Computed values

Compound; Space group; Case; Functional; Result
wurtzite gallium(III) nitride; P63mc; hydrogen–silicon defect pair (H_i–Si_Ga); HSE06; "binding energy (positive if they attract) (Fermi level at the valence band's top) -0.36 eV; binding energy (positive if they attract) (Fermi level at mid-gap) -0.36 eV; binding energy (positive if they attract) (Fermi level at the conduction band's bottom) 0.67 eV; binding energy (positive if they attract) (between neutral defects) 1.40 eV"
Ba2SiF8; C2/m; -; SevenNet-0 (machine-learned potential); energy of formation -3.55 eV per atom